Compound & Space group & System & Method & Remark & Result \\
\hline
SrS$_3$ & Aea2 & conduction-band electrons & HSE06 with spin–orbit coupling & - & Seebeck coefficient at 600 K (doping 1e+18 per cm³) -673 μV/K; Seebeck coefficient at 600 K (doping 1e+19 per cm³) -475 μV/K; Seebeck coefficient at 600 K (doping 1e+20 per cm³) -283 μV/K; Seebeck coefficient at 600 K (doping 1e+21 per cm³) -116 μV/K \\
Ca11Fe2N10 & Cm & (011) surface & r2SCAN & may be polar & surface energy 0.87 J/m2 \\
Zn$_5$MnZr$_2$Hf$_4$ & Cm & - & PBEsol & - & density of states within about 0.4 eV of the Fermi level 0.518 states/eV per atom; energy of mixing from Zr6MnZn5 and Hf6MnZn5 in the Immm structure 1.472 meV/atom \\
BaPt2In5 & Immm & - & r2SCAN & - & interband ε2 (3 eV) 9.8; interband ε2 (5 eV) 5.0 \\